{"compound": "LiBeH3", "space_group": "No. 2", "method": "HSE06", "calculated direct gap E_g^dir [eV]": 6.08, "calculated electronic band gap E_g with SOC included [eV]": 6.02}
{"compound": "Sr3CaGe2", "space_group": "Ibam", "method": "r2SCAN", "rate of change of the band gap with pressure [meV/GPa]": -79.6, "calculated bandgap volume deformation potential α_V [eV]": 1.81, "bulk modulus [GPa]": 22.7}
{"compound": "InGaAlP3", "space_group": "P3m1", "system": "+1% biaxial strain in the (0001) plane", "method": "LDA", "calculated band gap [eV]": 0.9}
{"compound": "LaNiRhSnP", "space_group": "No. 129", "method": "r2SCAN", "C11 [GPa]": 175, "C12 [GPa]": 89.6, "C13 [GPa]": 111, "C33 [GPa]": 190, "C44 [GPa]": 59.4, "C66 [GPa]": 50.8}
{"compound": "LaRh2B2O", "space_group": "I4/mmm", "system": "+4.5% shear strain between [110] and [001]", "method": "r2SCAN", "remark": "without LO-TO splitting", "highest-frequency Γ mode without LO–TO splitting [1/cm]": 609}
{"compound": "Ba2SnTe3", "space_group": "No. 15", "system": "at 1.5 GPa", "method": "r2SCAN", "calculated band gap [eV]": 1.9}
{"compound": "C16H11OCl", "space_group": "No. 1", "method": "r²SCAN+rVV10", "electron DOS effective mass [m_e]": 8.7, "conduction-band effective DOS at room temperature [cm⁻³]": 6.4e+20, "gap to the next-higher conduction band [eV]": 1.49, "effective mass of a hole (m*_h) [m_e]": 3.8, "effective hole mass for density of states calculations [m_e]": 3.2, "hole effective density of states (Nv) at room temperature [cm⁻³]": 1.4e+20}
{"compound": "Ta4PtC2", "space_group": "No. 63", "method": "r2SCAN", "ρλ product along the least favorable axis [×10⁻¹⁶ Ω m²]": 31.0}